Within r²SCAN, K4FrBr5 (Immm) (+3.6% uniaxial strain along [010]) is found to have an energy relative to the unstrained cell of 4.370 meV/atom and a uniaxial stress, positive in tension of 0.904 GPa.
tetragonal CaTiO3 (I4/mcm) (-3% biaxial strain in the (001) plane) was studied in rigid-ion Morse (force field), where its energy relative to the unstrained cell equals 19.41 meV/atom and its mean in-plane stress, positive in tension equals -9.646 GPa.